DFT results

At the vdW-DF level, orthorhombic InLaPo2 (Amm2, No. 38) shows a conventional cell volume (8 atoms) of 293.1 Å³.
According to r²SCAN+rVV10, monoclinic PtSe6Ta2 (C2/m, No. 12) has a unit-cell volume of 400.9 Å³, a number of formula units Z of 2 and a volume per atom of 22.27 Å³.
According to MACE-MPA-0 (machine-learned potential), orthorhombic AlHf2Ru4Ti (Pmmm, No. 47) has a unit cell volume (Z = 1) of 124.6 Å³ and a volume per atom of 15.58 Å³.
According to SCAN+rVV10, orthorhombic ordered In0.5Al0.5As0.5Sb0.5 (Pmm2, No. 25) has a unit cell volume (8 atoms) of 225.3 Å³ and a volume per atom of 28.16 Å³.
According to HSE06 hybrid DFT, V2WFe (Fm-3m) has a unit cell volume of 206.5 Å³ and a number of formula units Z of 4.
According to TM, hexagonal BaCu2Pt3 (P6/mmm, No. 191) has a unit-cell volume (Z = 1) of 105.8 Å³.
According to BEEF-vdW, Cs2Rb2Br3I (Cmmm) has a unit cell volume of 813.7 Å³ and a number of atoms in the cell of 16.
According to r²SCAN+rVV10, orthorhombic AgLuSrTe3 (Cmcm, No. 63) has a volume of the unit cell (Z = 4) of 715.7 Å³.
According to HSE06 hybrid DFT, rhombohedral ordered Mg0.6Hg0.4S0.2Te0.8 (R3m, No. 160) has a cell volume V (hexagonal axes, 30 atoms) of 964.0 Å³ and a volume per atom of 32.13 Å³.
At the optB86b-vdW level, orthorhombic Ba2BiInS5 (Cmc21, No. 36) shows a unit cell volume of 973.4 Å³ and a number of formula units Z of 4.
At the r2SCAN meta-GGA level, rhombohedral Al3As3GaSb (R3m, No. 160) shows a volume of the unit cell (hexagonal axes) of 583.8 Å³ and a number of formula units Z of 3.
According to HSE06 hybrid DFT, Ag2ZnPbS4 (I-4) has a unit cell volume (16 atoms) of 383.4 Å³.